r2SCAN meta-GGA run on La5Si3/Si(111) interface, with S segregation finished: interface energy = -0.87 J/m²
r2SCAN meta-GGA run on TaPd2/3C-SiC(001) interface finished: interface energy = 1.67 J/m²
r2SCAN meta-GGA run on Mo3Si/InAlAs2(110) interface finished: interface energy = 1.66 J/m²
r2SCAN meta-GGA run on LaGa2/Si(111) interface finished: interface energy = 0.53 J/m²
r2SCAN meta-GGA run on Y3Au2/GaSb(001) interface finished: interface energy = -0.96 J/m²
r2SCAN meta-GGA run on CuS2/InGaP2(001) interface finished: interface energy = -0.56 J/m²
r2SCAN meta-GGA run on HfNi2Ga/ZnSe(110) interface finished: interface energy = 0.48 J/m²
r2SCAN meta-GGA run on YTe/6H-SiC(000-1) interface finished: interface energy = 1.38 J/m²
r2SCAN meta-GGA run on PdCoO2/SiGe(001) interface finished: interface energy = -3.91 J/m²
r2SCAN meta-GGA run on VNi2Ga/InP(001) interface finished: interface energy = 0.07 J/m²
r2SCAN meta-GGA run on NbO/3C-SiC(001) interface finished: interface energy = -0.52 J/m²
r2SCAN meta-GGA run on Ti2AlC/InAs(001) interface finished: interface energy = -0.246 J/m²
r2SCAN meta-GGA run on Pt/AlN(0001) interface finished: interface energy = 1.54 J/m²
r2SCAN meta-GGA run on Rh2P/AlGaN2(0001) interface finished: interface energy = 2.00 J/m²
r2SCAN meta-GGA run on ErZn12/4H-SiC(0001) interface finished: interface energy = 1.90 J/m²
r2SCAN meta-GGA run on C49-TiSi2/Ge(111) interface finished: interface energy = 0.85 J/m²
r2SCAN meta-GGA run on HfB2/ZnSe(001) interface finished: interface energy = 1.00 J/m²
r2SCAN meta-GGA run on Os/AlGaN2(0001) interface finished: interface energy = 2.93 J/m²
r2SCAN meta-GGA run on Ba on InGaP2(110) finished: interface energy = -1.80 J/m²
r2SCAN meta-GGA run on IrSn on AlGaN2(000-1) finished: interface energy = 2.00 J/m²
r2SCAN meta-GGA run on ErGa2/AlN(000-1) interface finished: interface energy = 1.63 J/m²
r2SCAN meta-GGA run on Ni3Sb/GaN(10-10) interface finished: interface energy = 1.35 J/m²
r2SCAN meta-GGA run on HfRh/β-Ga2O3(001) interface finished: interface energy = -1.99 J/m²
r2SCAN meta-GGA run on Ag3Sb on Ge(110) finished: interface energy = 0.61 J/m²
r2SCAN meta-GGA run on Re on GaSb(110) finished: interface energy = 1.41 J/m²
r2SCAN meta-GGA run on Zr on Ge(001) finished: interface energy = -2.04 J/m²